First-principles data

r2SCAN meta-GGA gives YMo2Al4 (I4/mmm) a mean interband ε2 from 800 to 2500 nm of 32. r2SCAN meta-GGA predicts that CuNi3Hf4 (Pmm2) has a mean interband ε2 from 800 to 2500 nm of 44. r2SCAN meta-GGA gives Rh4CaGe2 (P4_2/mnm) a mean interband ε2 from 800 to 2500 nm of 39. r2SCAN meta-GGA predicts that Mo8VTa3 (Immm) has a mean interband ε2 from 800 to 2500 nm of 41. r2SCAN meta-GGA gives NbIr (P21/m) a mean interband ε2 from 800 to 2500 nm of 34. r2SCAN meta-GGA predicts that CuPdSe (C2/m) has a mean interband ε2 from 800 to 2500 nm of 30. r2SCAN meta-GGA gives CuPdEuP2 (I-4m2) a mean interband ε2 from 800 to 2500 nm of 21. r2SCAN meta-GGA predicts that RhMgGe (I4/mmm) has a mean interband ε2 from 800 to 2500 nm of 17. r2SCAN meta-GGA predicts that SnRhNd (P-62m) has a mean interband ε2 from 800 to 2500 nm of 25. r2SCAN meta-GGA predicts that Pd4SrTe2 (P4_2/mnm) has a mean interband ε2 from 800 to 2500 nm of 19. r2SCAN meta-GGA predicts that Ti4MoGa3 (I4/mmm) has a mean interband ε2 from 800 to 2500 nm of 29. r2SCAN meta-GGA predicts that AuCu2Ni (P4/mmm) has a mean interband ε2 from 800 to 2500 nm of 40. r2SCAN meta-GGA gives SnTiAu2 (P4/mmm) a mean interband ε2 from 800 to 2500 nm of 48. r2SCAN meta-GGA gives AgCu3Sr2Sb4 (P-4m2) a mean interband ε2 from 800 to 2500 nm of 13. r2SCAN meta-GGA predicts that ZnZr2Ge (P2_1/m) has a mean interband ε2 from 800 to 2500 nm of 21. r2SCAN meta-GGA predicts that GaCa3Ge3 (Imm2) has a mean interband ε2 from 800 to 2500 nm of 15. r2SCAN meta-GGA predicts that Ga2Cu2PtPdTi2 (P-4m2) has a mean interband ε2 from 800 to 2500 nm of 27. r2SCAN meta-GGA gives ZrPd3Au2 (Cmmm) a mean interband ε2 from 800 to 2500 nm of 25. r2SCAN meta-GGA predicts that PtCaP2 (P2/m) has a mean interband ε2 from 800 to 2500 nm of 5.6. r2SCAN meta-GGA gives LaRh6Ge3Sb (P-6m2) a mean interband ε2 from 800 to 2500 nm of 31. r2SCAN meta-GGA predicts that InPt4Y2Ge3 (P-4m2) has a mean interband ε2 from 800 to 2500 nm of 24. r2SCAN meta-GGA gives AgCu3 (P2_1/m) a mean interband ε2 from 800 to 2500 nm of 6.9. r2SCAN meta-GGA gives Al2ZrSi (Cmcm) a mean interband ε2 from 800 to 2500 nm of 32. r2SCAN meta-GGA predicts that BiSn2Pd8 (Immm) has a mean interband ε2 from 800 to 2500 nm of 46.